DFT results

We ran r2SCAN on the Mg-Rh-Pt compound Mg$_{4}$RhPt$_{2}$ (R$\bar{3}$m, #166) and found that its spectral extent of optical hyperbolicity is 0.00 eV and its average imaginary part of the interband relative permittivity (800–2500 nm) is 47.
We ran HSE06 on the XPS Te 3d5/2 signal of ordered Mg$_{0.75}$Cd$_{0.25}$Te (P$\bar{4}$3m, #215) and found that its BE relative to the VBM is 568.45 eV.
We ran r2SCAN+rVV10 on PdIBr (P21/c) and found that its formation energy from the elements is -0.34 eV/atom.
We ran HSE06 on Cl on O's site in BaIn2O4 (P21/c) (site 4e at 0.09 0.69 0.45) and found that its (+/0) donor level above the valence band is 2.78 eV and its (+/0) donor level below the conduction band is 0.00 eV.
We ran r2SCAN+U on cobalt metavanadate (C2/c, #15) and found that its stiffness matrix element C$_{46}$ is -5.2 GPa.
When the Zr-Pd-Ag compound ZrPdAg (P6$_{3}$/mmc, #194) is calculated with r2SCAN, the zz component of the Zr electric-field-gradient tensor in its principal axis system is 3.80 ×10²¹ V/m², the Zr quadrupolar asymmetry parameter η$_{Q}$ is 0.00, the Zr NQCC (absolute value) is 16.2 MHz, the Zr NQR frequency ν$_{NQR}$ (highest line) is 4.85 MHz, the zz component of the Pd electric-field-gradient tensor in its principal axis system is 4.84 ×10²¹ V/m² and the Pd quadrupolar asymmetry parameter η$_{Q}$ is 0.00.
When conduction electrons in BaCdAsF (P4/nmm, #129) is calculated with HSE06+SOC, the Seebeck coefficient α for a doping density of 1e+18/cm³ at 600 K is -458 uV/K, the Seebeck coefficient α for a doping density of 1e+19/cm³ at 600 K is -265 uV/K and the Seebeck coefficient α for a doping density of 1e+20/cm³ at 600 K is -108 uV/K.
When the Rh-Al compound Rh$_{2}$Al$_{5}$ (P6$_{3}$/mmc, #194) is calculated with r2SCAN, the avg. Bader charge (Rh) is -4.24 e and the avg. Bader charge (Al) is 1.70 e.
When lithium americium titanium oxide (LiAmTi$_{2}$O$_{6}$) (Pmc2$_{1}$, #26) is calculated with r2SCAN, the Am-projected spin moment magnitude from a calculation with spin-orbit coupling is 5.17 Bohr magnetons.
We ran r2SCAN+rVV10 on (C$_{6}$H$_{10}$N$_{2}$)(ClO$_{4}$)$_{2}$ (P$\bar{1}$, #2) and found that its avg. Bader charge (C) is 0.09 e, its avg. Bader charge (H) is 0.36 e, its avg. Bader charge (O) is -1.06 e, its avg. Bader charge (N) is -1.17 e and its avg. Bader charge (Cl) is 3.34 e.
When RhRuF6 (P312) is calculated with r2SCAN, the average on-site plus induced spin moment μ$_{s}$ per Ru is 1 Bohr magnetons.
We ran GW (G0W0@PBEsol) on tetragonal PbTiO3 (P4mm) (+1% uniaxial strain along [100]) and found that its calculated electronic band gap is 3.74 eV.
We ran HSE06+D3 on VS$_{2}$H (R3m, #160) (+3% uniaxial strain along [1-100]) and found that its calculated E$_{g}$^dir is 2.819 eV, its hole conductivity effective mass (directional harmonic mean) is 1.205 m0, its strain energy E$_{s}$ is 7.158 meV atom⁻¹ and its uniaxial tensile stress (negative in compression) is 5.735 GPa.
We ran r2SCAN on the Ba-Sr-Ga-Al compound BaSrGa$_{2}$Al$_{2}$ (P4mm, #99) and found that its L* is 81, its a* coordinate in CIELAB color space is -3, its b* is 4 and its C* value in CIELAB color space is 5.
We ran r2SCAN on the Y-Mg-Ag-Zn compound Y$_{3}$Mg$_{3}$Ag$_{2}$Zn (P$\bar{6}$2m, #189) and found that its L* is 84, its a* coordinate in CIELAB color space is 1, its b* is 1 and its C* value in CIELAB color space is 2.
We ran r2SCAN on RuPd2NiSi4 (Pm) and found that its average volume per atom is 13.7 A^3/atom.
We ran TASK on Rb3CoH6 (Fm-3m) (+2.4% biaxial strain in the (111) plane, other dimensions held) and found that its threshold energy for strong absorption (10 per micrometer) is 5.257 eV, its reflectivity at 589 nm is 7.011 %, its refractive index at a wavelength of 589 nm is 1.720, its extinction coefficient at 589 nm is 0.000, its refractive index at a wavelength of 193 nm is 0.797 and its extinction coefficient at 193 nm is 1.544.
When Pt$_{3}$TeS$_{2}$Se$_{3}$ (Cm, #8) (-1% uniaxial strain along [010]) is calculated with vdW-DF3-opt1, the DOS within ~0.2 eV of E$_{F}$ is 0.156 states/eV per atom.
When KMgNiAtO6 (P312) is calculated with r2SCAN+U, the Néel transition temperature is 0.24 K, the magnetic ordering temperature in the mean-field approximation is 1.4 K, the paramagnetic Curie temperature θ$_{p}$ is -4.2 K, the magnon bandwidth is 0.64 meV and the maximum spin-wave velocity is 0.44 km/s.
We ran r2SCAN on lanthanum zirconium palladium antimonide (LaZrPd$_{2}$Sb$_{2}$) (P$\bar{3}$m1, #164) and found that its zz component of the La electric-field-gradient tensor in its principal axis system is -4.83 ×10²¹ V/m², its La quadrupolar asymmetry parameter η$_{Q}$ is 0.02, its La NQCC (absolute value) is 24.0 MHz, its La NQR frequency ν$_{NQR}$ (highest line) is 5.15 MHz, its zz component of the Zr electric-field-gradient tensor in its principal axis system is -0.49 ×10²¹ V/m² and its Zr quadrupolar asymmetry parameter η$_{Q}$ is 0.03.
We ran LDA on the Hf-Ni-Sn compound Hf$_{5}$NiSn$_{3}$ (P6$_{3}$/mcm, #193) and found that its bulk modulus B$_{0}$ is 137 GPa.
When Mg$_{2}$(BO$_{3}$)F (Pnma, #62) is calculated with r2SCAN, the single-axis rms displacement u$_{rms}$ (Mg, 0 K) is 0.050 angstrom, the single-axis rms displacement u$_{rms}$ (B, 0 K) is 0.050 angstrom, the single-axis rms displacement u$_{rms}$ (O, 0 K) is 0.055 angstrom and the single-axis rms displacement u$_{rms}$ (F, 0 K) is 0.056 angstrom.
We ran PBE0 on In on Hf's site next to In on Hf's site in monoclinic HfO2 (P21/c) and found that its (0/2-) transition level above the valence band is 1.68 eV.
We ran r2SCAN on cesium mercury fluoride (CsHgF$_{4}$) (C2/c, #15) and found that its formation energy from the elements is -1.93 eV/atom.